{"compound": "C2Zr3", "space_group": "No. 164", "system": "under biaxial strain of +0.75% in the (11-20) plane", "method": "PET-MAD-S 1.6 (machine-learned potential)", "frequency of the lowest Γ-point optical mode (negative values denote imaginary frequencies) [cm⁻¹]": 116.5}
{"compound": "Ni2RuTi", "space_group": "No. 123", "method": "HSE06 hybrid DFT", "frequency of the lowest Γ-point optical mode (negative values denote imaginary frequencies) [cm⁻¹]": 186.2}
{"compound": "AlCrNiTi", "space_group": "No. 216", "system": "+2.4% axial strain in the [001] direction", "method": "HSE06 hybrid DFT", "frequency of the lowest Γ-point optical mode (negative values denote imaginary frequencies) [cm⁻¹]": 139.6}
{"compound": "cubic diamond (C)", "system": "under biaxial strain of +1.2% in the (110) plane", "method": "r2SCAN meta-GGA", "frequency of the lowest Γ-point optical mode (negative values denote imaginary frequencies) [cm⁻¹]": 1277, "directionally averaged lattice thermal conductivity κ_L at 300 K [W/(m K)]": 2097, "lattice thermal conductivity (κ_xx + κ_yy + κ_zz)/3 at 300 K with one isotope per element [W/(m K)]": 3016, "measured": "unstrained C (diamond, Fd-3m): thermal conductivity 2000 W/(m K) (type I)"}
{"compound": "N4Zr3", "space_group": "No. 166", "method": "r2SCAN meta-GGA", "frequency of the lowest Γ-point optical mode (negative values denote imaginary frequencies) [cm⁻¹]": 79.80, "directionally averaged lattice thermal conductivity κ_L at 300 K [W/(m K)]": 6.742, "lattice thermal conductivity perpendicular to the c axis at 300 K [W/(m K)]": 7.279, "lattice thermal conductivity (κ_xx + κ_yy + κ_zz)/3 at 300 K with one isotope per element [W/(m K)]": 6.797}
{"compound": "zinc-blende GaN", "space_group": "No. 216", "system": "+1.5% axial strain in the [111] direction", "method": "r2SCAN meta-GGA", "frequency of the lowest Γ-point optical mode (negative values denote imaginary frequencies) [cm⁻¹]": 530.4, "directionally averaged lattice thermal conductivity κ_L at 300 K [W/(m K)]": 205.7, "lattice thermal conductivity perpendicular to the c axis at 300 K [W/(m K)]": 208.3, "κ_L along the c axis at 300 K [W/(m K)]": 200.3, "lattice thermal conductivity (κ_xx + κ_yy + κ_zz)/3 at 300 K with one isotope per element [W/(m K)]": 291.9, "measured": "GaN (P63mc): thermal conductivity 2 W/(cm K) (single crystal, 1e+18 carriers per cm³, in the basal plane, 298 K, n-type, laser flash), thermal conductivity 2 W/(cm K) (single crystal, 1e+18 carriers per cm³, along c, 298 K, n-type, laser flash); unstrained GaN (P63mc): thermal conductivity 1.95 W/(cm K)"}
{"compound": "F6GeKLi", "space_group": "No. 149", "method": "DFT (PBEsol)", "frequency of the lowest Γ-point optical mode (negative values denote imaginary frequencies) [cm⁻¹]": 87.56, "average electronic part of the relative permittivity": 1.923, "orientationally averaged refractive index in the long-wavelength limit": 1.387, "refractive index difference n_e − n_o": -0.016}
{"compound": "NiV5", "space_group": "No. 10", "system": "under biaxial strain of +1% in the (001) plane", "method": "PET-OMat-S (machine-learned potential)", "frequency of the lowest Γ-point optical mode (negative values denote imaginary frequencies) [cm⁻¹]": 147.1}
{"compound": "Au2NiZn", "space_group": "No. 123", "method": "HSE06 hybrid DFT", "frequency of the lowest Γ-point optical mode (negative values denote imaginary frequencies) [cm⁻¹]": 73.21}
{"compound": "Al3SSe", "space_group": "No. 10", "method": "DFT (PBEsol)", "frequency of the lowest Γ-point optical mode (negative values denote imaginary frequencies) [cm⁻¹]": -98.46}
{"compound": "BaMgP2Sr", "space_group": "No. 36", "method": "HSE06 hybrid DFT", "frequency of the lowest Γ-point optical mode (negative values denote imaginary frequencies) [cm⁻¹]": 64.65}
{"compound": "Cu2HgSe4Si", "space_group": "No. 121", "system": "under biaxial strain of -3% in the (001) plane", "method": "r2SCAN meta-GGA", "frequency of the lowest Γ-point optical mode (negative values denote imaginary frequencies) [cm⁻¹]": 35.32}
{"compound": "BiO4Sb", "space_group": "No. 88", "method": "r2SCAN meta-GGA", "frequency of the lowest Γ-point optical mode (negative values denote imaginary frequencies) [cm⁻¹]": 65.22}
{"compound": "purple plague (Al2Au)", "method": "HSEsol+SOC", "frequency of the lowest Γ-point optical mode (negative values denote imaginary frequencies) [cm⁻¹]": 237.5}
{"compound": "CuHg2InSe4", "space_group": "I-42m", "method": "PET-OMat-S (machine-learned potential)", "frequency of the lowest Γ-point optical mode (negative values denote imaginary frequencies) [cm⁻¹]": 28.31}
{"compound": "Ag2SnZn", "space_group": "No. 119", "method": "DFT (PBEsol)", "frequency of the lowest Γ-point optical mode (negative values denote imaginary frequencies) [cm⁻¹]": 74.66}
{"compound": "ScAs3Se6", "space_group": "R3m", "method": "DFT-LDA", "frequency of the lowest Γ-point optical mode (negative values denote imaginary frequencies) [cm⁻¹]": 23.89}
{"compound": "As2MgSn2", "space_group": "No. 166", "method": "PET-MAD-S 1.6 (machine-learned potential)", "frequency of the lowest Γ-point optical mode (negative values denote imaginary frequencies) [cm⁻¹]": 62.73}
{"compound": "CaGeMg", "space_group": "No. 194", "method": "SevenNet-0 (machine-learned potential)", "frequency of the lowest Γ-point optical mode (negative values denote imaginary frequencies) [cm⁻¹]": -75.33}
{"compound": "Mo3N2W", "space_group": "No. 25", "system": "-1% axial strain in the [001] direction", "method": "r2SCAN meta-GGA", "frequency of the lowest Γ-point optical mode (negative values denote imaginary frequencies) [cm⁻¹]": 129.5}
{"compound": "antiferrodistortive O3SrTi", "system": "[110]–[001] shear strain: +3.6%", "method": "PET-MAD-S 1.6 (machine-learned potential)", "frequency of the lowest Γ-point optical mode (negative values denote imaginary frequencies) [cm⁻¹]": -103.4}
{"compound": "FeRu3", "space_group": "Pmm2", "method": "MACE-MPA-0 (machine-learned potential)", "frequency of the lowest Γ-point optical mode (negative values denote imaginary frequencies) [cm⁻¹]": 112.3}
{"compound": "Au2LaSn2", "space_group": "No. 139", "system": "lattice parameters set to LaAu2Ge2 values", "method": "MACE-MPA-0 (machine-learned potential)", "frequency of the lowest Γ-point optical mode (negative values denote imaginary frequencies) [cm⁻¹]": -58.40}
{"compound": "K2SnTaO6", "space_group": "Fm-3m", "method": "SevenNet-l3i5 (machine-learned potential)", "frequency of the lowest Γ-point optical mode (negative values denote imaginary frequencies) [cm⁻¹]": 127.2}